Simulation summary

C7H8BrNO in P-1; r2SCAN+rVV10; average electron effective mass 3.40 m_e
SbBrO2F6 in P2/c; r2SCAN+rVV10; average electron effective mass 2.80 m_e
trigold nitride (Au$_{3}$N) in Pm$\bar{3}$m; HSE06; average electron effective mass 0.34 m_e
KBaHgAs in F-43m; r2SCAN+rVV10; average electron effective mass 0.21 m_e
BrClHLa in R3m; r2SCAN+rVV10; average electron effective mass 5.30 m_e
AsBCa$_{3}$O$_{3}$ in P6$_{3}$/mmc; PBEsol; average electron effective mass 0.26 m_e
BiKO$_{6}$Zr$_{2}$ in P4mm; r2SCAN; average electron effective mass 1.42 m_e
Nb$_{3}$O$_{10}$Sr$_{2}$Tl in P4/mmm; r2SCAN; average electron effective mass 0.45 m_e
CsTl2FeCl5 in I4/mcm; r2SCAN+U+rVV10; average electron effective mass 8.60 m_e
LiMn(AsO4)(CO3) in P21; r2SCAN+U; average electron effective mass 0.93 m_e
cadmium(II) telluride (CdTe) in R$\bar{3}$m; rev-vdW-DF2; average electron effective mass 0.12 m_e [measured: CdTe (zincblende, F-43m): electron mass 0.11 m_e (300 K)]
Bi$_{2}$O$_{7}$Sr$_{2}$ in C2/m, on the lattice of Sr2V2O7; r2SCAN; average electron effective mass 0.40 m_e
silicon(IV) oxide (SiO$_{2}$) in R$\bar{3}$; r2SCAN; average electron effective mass 0.62 m_e [measured: SiO2 (amorphous): electron mass 0.5 m_e (film, tunnelling effective mass, thermally grown thin oxide, Fowler-Nordheim tunnelling)]
vacancy-ordered double perovskite I$_{6}$Rb$_{2}$Ti; r2SCAN+rVV10; average electron effective mass 1.80 m_e
C$_{10}$H$_{12}$N$_{2}$O$_{4}$Zn in P2/c; r2SCAN+rVV10; average electron effective mass 5.40 m_e
Ag$_{2}$F$_{6}$Zr in P$\bar{3}$1m; PBEsol; average electron effective mass 0.63 m_e
BaCsP in F$\bar{4}$3m; WC; average electron effective mass 0.26 m_e
As$_{2}$Li$_{2}$Si in Ibam; r2SCAN; average electron effective mass 0.40 m_e
Ca$_{4}$GeSe$_{6}$Sn in C2/m; PBEsol (remark: doubtful); average electron effective mass 0.15 m_e
PuS$_{4}$Tl$_{4}$ in C2/m; r2SCAN+rVV10; average electron effective mass 6.30 m_e
Be$_{2}$BiCl$_{8}$Cs in R$\bar{3}$; r2SCAN+rVV10; average electron effective mass 4.10 m_e
Ca2CuO2Cl2 in I4/mmm; r2SCAN; average electron effective mass 1.30 m_e
SrCoOSe in P63mc; r2SCAN; average electron effective mass 5.30 m_e
As$_{4}$CaMg$_{5}$ in P$\bar{3}$m1; HSE12; average electron effective mass 0.33 m_e